{"compound": "trigonal Y₄TiSb₅", "space_group": "P3̄m1", "method": "r2SCAN+rVV10", "remark": "the magnetic order is undecided", "magnetic moment [μB per formula unit]": 0.00}
{"compound": "cubic LuPtP", "space_group": "F4̄3m", "method": "HSEsol", "magnetic moment [μB per formula unit]": 0.00}
{"compound": "Ti3PtN", "space_group": "Pm-3m", "method": "r²SCAN", "magnetic moment [μB per formula unit]": 0.00}
{"compound": "monoclinic Ag₄Ga₃Ru(SO₄)₈", "space_group": "C2/m", "method": "r2SCANh", "remark": "the magnetic order is undecided", "total spin moment [μB per formula unit]": 1.00}
{"compound": "orthorhombic SrPbSn", "space_group": "Cmcm", "method": "r2SCAN+rVV10", "magnetic moment [μB per formula unit]": 0.00}
{"compound": "BaHgSiTe4", "space_group": "I-4", "method": "r2SCAN+rVV10", "magnetic moment per formula unit [μB]": 0.00}
{"compound": "rhombohedral MoRu₃Si₄", "space_group": "R3", "method": "r²SCAN", "net moment per formula unit [μB]": 0.00}
{"compound": "TiAuAg", "space_group": "I4mm", "method": "TM", "remark": "another spin order may be lower", "magnetic moment per formula unit [μB]": 0.51}
{"compound": "trigonal VAlBi", "space_group": "P3₁12", "method": "WC", "remark": "another spin order may be lower", "total magnetic moment [μB/formula unit]": 0.64}
{"compound": "hexagonal HfNi₃", "space_group": "P6₃/mmc", "method": "r²SCAN", "net magnetic moment [μB per formula unit]": 0.00}
{"compound": "monoclinic Sc₂Ta₃Ir₅", "space_group": "P2₁/m", "method": "r²SCAN", "magnetic moment [μB per formula unit]": 0.19}
{"compound": "LaLuO2Br2", "space_group": "Pmma", "method": "r²SCAN", "magnetic moment [μB/formula unit]": 0.00}